Formula & Symmetry & System & Theory & Remark & Result \\
\hline
Zn$_2$NiSeO$_6$ & C2/c, No. 15 & 300 K & r²SCAN+U & - & frequency at 50% cumulative lattice thermal conductivity for 100 nm grains 74 cm^-1; frequency at 90% cumulative lattice thermal conductivity for 100 nm grains 177 cm^-1 \\
zinc tin telluride Zn$_4$SnTe$_5$ & Imm2, No. 44 & - & PET-OMat-S (machine-learned potential) & - & K$_0$ 35 GPa \\
As2Se3 & R-3m & - & vdW-DF-cx & - & magnetic moment 0.00 Bohr magnetons per atom \\
Ni(001)/lithiophosphate-type Li$_3$PO$_4$(110) interface & - & - & r²SCAN+rVV10 & - & metal–substrate distance 2.00 Å \\
KNOF$_2$ & Pnma, No. 62 & n-type conduction & r²SCAN+SOC & The electrons are so heavy that they may hop rather than move in bands, which the calculation assumes & Seebeck coefficient S at T = 300 K and doping concentration 1e+18 cm⁻³ -747 uV/K; Seebeck coefficient S at T = 300 K and doping concentration 1e+19 cm⁻³ -549 uV/K; Seebeck coefficient S at T = 300 K and doping concentration 1e+20 cm⁻³ -352 uV/K; Seebeck coefficient S at T = 300 K and doping concentration 1e+21 cm⁻³ -162 uV/K \\
Ti$_8$C$_3$O$_3$N & R-3m, No. 166 & - & DFT-r2SCAN & - & K$_0$ 222 GPa \\
yttrium scandium aluminum nitride YSc$_5$AlN$_7$ & R3m, No. 160 & -2% [1-100] uniaxial strain & DFT-PBEsol & - & lowest zone-centre optic mode frequency (negative when imaginary) 86.50 cm^-1 \\
intermetallic La$_{12}$Ni$_6$Au & Im-3, No. 204 & - & DFT-r2SCAN & - & La-5d N(E$_F$) per eV per La atom 0.88; La-4f N(E$_F$) per eV per La atom 0.087; Ni-3d N(E$_F$) per eV per Ni atom 0.23; Au-5d N(E$_F$) per eV per Au atom 0.076 \\